DFT results

Crystal, Symmetry, Functional, Result
RbGeVTe₃, P2₁/m, r2SCAN+rVV10, μ_V 2.08 Bohr magnetons
MoTeSe, P6₃mc, r2SCAN+rVV10, energy above the convex hull 24 meV atom⁻¹; cohesion energy 4.24 eV/atom; volumetric mass density 7.29 g/cc; formation energy with SOC -0.501 eV/atom
MgIn₂Te₂Se₂, C2, r2SCAN+rVV10 and r2SCAN, Frohlich constant for electrons 0.466; polaron binding energy for electrons 11 meV; polaron-renormalized electron effective mass 0.20 mₑ; Fröhlich polaron coupling constant for holes 0.859; E_bind of the hole polaron 21 meV; polaronic hole mass 0.44 mₑ
Sr₄HfTi₃O₁₂(010), Cmmm, r2SCAN+rVV10, surface energy γ 1.39 J/m²